## ErFe2Si2 (I4/mmm)
r2SCAN meta-GGA results
site moments without 4f moments (Fe): 2.57 μB
site moments without 4f moments (Si): -0.06 μB